{"formula": "Nb2Pd3Se8", "sg": "Pbam", "case": "interstitial Pd", "xc": "hybrid DFT (HSE06)", "remark": "further charges may be stable", "transition level above valence band (+1/0) [eV]": 0.51, "transition level below conduction band (+1/0) [eV]": 0.49}
{"formula": "silicon diselenide", "sg": "P2_1/c", "case": "Si self-interstitial", "xc": "hybrid DFT (HSE06)", "transition level above valence band (+2/+1) [eV]": 0.86, "transition level below conduction band (+2/+1) [eV]": 2.23, "transition level above valence band (+1/0) [eV]": 0.90, "transition level below conduction band (+1/0) [eV]": 2.18, "transition level above valence band (0/-1) [eV]": 2.49, "transition level below conduction band (0/-1) [eV]": 0.59}
{"formula": "BaGa2Se4", "sg": "Cccm", "case": "Se vacancy, site 8l at 0.24 0.91 0", "xc": "DD-RSH-CAM", "transition level above valence band (+2/+1) [eV]": 1.45, "transition level below conduction band (+2/+1) [eV]": 2.00, "transition level above valence band (+1/0) [eV]": 1.62, "transition level below conduction band (+1/0) [eV]": 1.82, "transition level above valence band (0/-1) [eV]": 3.25, "transition level below conduction band (0/-1) [eV]": 0.20}
{"formula": "Mg5O6Zn", "sg": "C2/m", "case": "vacancy on the Zn sublattice", "xc": "r2SCAN with HSE06 band edges", "remark": "further charges may be stable", "transition level above valence band (-1/-2) [eV]": 1.48, "transition level below conduction band (-1/-2) [eV]": 4.02}